Simulation summary

trigonal MgHgSeTe (space group P3m1, no. 156) by DFT-PBEsol → cell volume V 123.6 Å³, number of atoms in the cell 4
GdScS3 (space group Pnma) by vdW-DF-cx → cell volume V (Z = 4) 417.8 Å³
monoclinic lanthanum chromium silicide La2Cr3Si4 (space group P21/c, no. 14) by DFT-r2SCAN → cell volume V 365.2 Å³, number of formula units Z 2
BaV8O20 (space group P2) by r²SCAN+U → cell volume V 454.4 Å³, number of atoms in the cell 29, volume per atom 15.67 Å³
monoclinic hafnium niobium selenide HfNbSe4 (space group P2/m, no. 10) by r²SCAN+rVV10 → cell volume V 144.7 Å³, number of atoms in the cell 6
tetragonal Fe4CoAl intermetallic (space group P4/mmm, no. 123) by DFT-r2SCAN → cell volume V 71.28 Å³, number of atoms in the cell 6
tetragonal copper iron sulfide CuFeS2 (space group I-4, no. 82) by SevenNet-0 (machine-learned potential) → cell volume V (16 atoms) 287.3 Å³
BaPd3Ga2 (space group P6/mmm) by DFT-r2SCAN → cell volume V (Z = 1) 115.6 Å³
trigonal Rh3Pt3Sn2Bi4 intermetallic (space group P-3m1, no. 164) by r²SCAN+rVV10 → cell volume V 249.7 Å³, number of atoms in the cell 12
monoclinic Mn2Pd3Ag5Au intermetallic (space group Cm, no. 8) by DFT-PBEsol → cell volume V 343.2 Å³, number of formula units Z 2
orthorhombic Mg2Hg2STe3 (space group Pmm2, no. 25) by DFT (LDA) → cell volume V 243.6 Å³, number of formula units Z 1, volume per atom 30.45 Å³
Na2CuSnCl6 (space group R3) by DFT-PBEsol → cell volume V (hexagonal axes) 703.8 Å³, number of atoms in the cell 30
tetragonal Cd2SeS (space group P-4m2, no. 115) by DFT-PBEsol → cell volume V 105.4 Å³, number of formula units Z 1, volume per atom 26.36 Å³
tetragonal Cd2SiO4 (space group I-42m, no. 121) by MACE-MPA-0+D3(BJ) (machine-learned potential) → cell volume V (14 atoms) 218.7 Å³, volume per atom 15.62 Å³
ZnSb2O6 (space group P42/mnm) by DFT-PBEsol → cell volume V 205.9 Å³, number of formula units Z 2, volume per atom 11.44 Å³
Ag5In (space group P2/m) by DFT-HSE06 → cell volume V 110.4 Å³, number of atoms in the cell 6